First-principles data

With r²SCAN+rVV10, we obtain for HgSe in C2/m a volume of the conventional unit cell of 198.7 Å³, a number of formula units Z of 4 and a volume per atom of 24.84 Å³.
With TM, we obtain for NaAlVO4 in I-4 a conventional cell volume of 198.8 Å³ and a number of atoms in the cell of 14.